According to MACE-MPA-0 (machine-learned potential), ordered SrZr$_{0.5}$Ti$_{0.5}$O$_3$ [P4/mmm] has a cell volume (10 atoms) of 134.9 Å³.

At the optB88-vdW level, SnPt$_3$S$_8$ [C2/m] shows a unit-cell volume (24 atoms) of 483.9 Å³.

According to r2SCAN meta-GGA, omega-Ti has a volume of the conventional unit cell of 51.04 Å³ and a number of atoms in the cell of 3.

At the r2SCAN+D3(BJ) level, CuReO$_4$ [I4$_1$cd] shows a cell volume (96 atoms) of 1401 Å³ and a volume per atom of 14.59 Å³.

At the r2SCAN+SOC level, ordered Ba$_{0.5}$Sr$_{0.5}$Mg$_2$Ag$_3$ [P6/mmm] shows a unit cell volume of 279.9 Å³, a number of atoms in the cell of 12 and a volume per atom of 23.33 Å³.

According to r2SCAN+rVV10, C$_7$H$_5$KOS [C2/c] has a unit cell volume of 1432 Å³, a number of formula units Z of 8 and a volume per atom of 11.93 Å³.

According to DFT (PBE), Er$_7$DyFeTl$_3$ [P6$_3$mc] has a volume of the conventional unit cell of 643.0 Å³ and a number of formula units Z of 2.

According to r2SCAN meta-GGA, ordered Pd$_2$NiSi$_{2.5}$Ge$_{1.5}$ [Cm] has a conventional cell volume of 428.3 Å³, a number of atoms in the cell of 28 and a volume per atom of 15.29 Å³.